Simulation summary

Formula  Functional  Remark  Result
glassy SiO2–CaO–Al2O3 (77.2 mol% SiO2, 16.9 mol% CaO, 5.8 mol% Al2O3)  r2SCAN+rVV10  a learned potential made the glass  specific heat capacity in the harmonic approximation at 100 K 0.274 J/(g K); specific heat capacity in the harmonic approximation at 150 K 0.425 J/(g K); specific heat capacity in the harmonic approximation at 200 K 0.549 J/(g K); specific heat capacity in the harmonic approximation at 250 K 0.652 J/(g K); specific heat capacity in the harmonic approximation at 300 K 0.737 J/(g K); specific heat capacity in the harmonic approximation at 400 K 0.865 J/(g K)
glassy In2O3–ZnO–Ga2O3–SnO2 (53.7 mol% In2O3, 26 mol% ZnO, 8.9 mol% Ga2O3, 11.4 mol% SnO2)  r2SCAN+rVV10  a learned potential made the glass  specific heat capacity in the harmonic approximation at 500 K 0.444 J/(g K); specific heat capacity in the harmonic approximation at 600 K 0.456 J/(g K)
melt-quenched amorphous Co71B29 (at.%)  r2SCAN meta-GGA  a learned potential made the glass  specific heat capacity in the harmonic approximation at 100 K 0.217 J/(g K); specific heat capacity in the harmonic approximation at 150 K 0.320 J/(g K); specific heat capacity in the harmonic approximation at 200 K 0.386 J/(g K); specific heat capacity in the harmonic approximation at 250 K 0.431 J/(g K); specific heat capacity in the harmonic approximation at 300 K 0.460 J/(g K); specific heat capacity in the harmonic approximation at 400 K 0.496 J/(g K)
a-Si0.72Zr0.21Al0.07OxNy (N/(N+O) = 0.72)  r2SCAN+rVV10  a learned potential made the glass  specific heat capacity in the harmonic approximation at 100 K 0.174 J/(g K); specific heat capacity in the harmonic approximation at 150 K 0.300 J/(g K); specific heat capacity in the harmonic approximation at 200 K 0.413 J/(g K); specific heat capacity in the harmonic approximation at 250 K 0.509 J/(g K); specific heat capacity in the harmonic approximation at 300 K 0.589 J/(g K); specific heat capacity in the harmonic approximation at 400 K 0.705 J/(g K)
glassy Al2O3–SrO–K2O (52.1 mol% Al2O3, 34.7 mol% SrO, 13.2 mol% K2O)  r2SCAN+rVV10  a learned potential made the glass  specific heat capacity in the harmonic approximation at 500 K 0.784 J/(g K); specific heat capacity in the harmonic approximation at 600 K 0.817 J/(g K)
glassy ZrO2–Bi2O3–Nb2O5 (66.7 mol% ZrO2, 26 mol% Bi2O3, 7.3 mol% Nb2O5)  r2SCAN+rVV10  a learned potential made the glass  specific heat capacity in the harmonic approximation at 100 K 0.153 J/(g K); specific heat capacity in the harmonic approximation at 150 K 0.221 J/(g K); specific heat capacity in the harmonic approximation at 200 K 0.273 J/(g K); specific heat capacity in the harmonic approximation at 250 K 0.310 J/(g K); specific heat capacity in the harmonic approximation at 300 K 0.337 J/(g K); specific heat capacity in the harmonic approximation at 400 K 0.370 J/(g K)
glassy SiO2–Y2O3 (82.4 mol% SiO2, 17.6 mol% Y2O3)  r2SCAN+rVV10  a learned potential made the glass  specific heat capacity in the harmonic approximation at 100 K 0.234 J/(g K); specific heat capacity in the harmonic approximation at 150 K 0.357 J/(g K); specific heat capacity in the harmonic approximation at 200 K 0.457 J/(g K); specific heat capacity in the harmonic approximation at 250 K 0.537 J/(g K); specific heat capacity in the harmonic approximation at 300 K 0.603 J/(g K); specific heat capacity in the harmonic approximation at 400 K 0.700 J/(g K)
glassy SiO2–Y2O3–La2O3–ZrO2 (65 mol% SiO2, 15.9 mol% Y2O3, 11.5 mol% La2O3, 7.6 mol% ZrO2)  r2SCAN+rVV10  a learned potential made the glass  specific heat capacity in the harmonic approximation at 100 K 0.209 J/(g K); specific heat capacity in the harmonic approximation at 150 K 0.311 J/(g K); specific heat capacity in the harmonic approximation at 200 K 0.390 J/(g K); specific heat capacity in the harmonic approximation at 250 K 0.451 J/(g K); specific heat capacity in the harmonic approximation at 300 K 0.500 J/(g K); specific heat capacity in the harmonic approximation at 400 K 0.569 J/(g K)
glassy HfO2-doped ZrO2 (13 mol% HfO2)  r2SCAN+rVV10  a learned potential made the glass  specific heat capacity in the harmonic approximation at 500 K 0.498 J/(g K); specific heat capacity in the harmonic approximation at 600 K 0.514 J/(g K)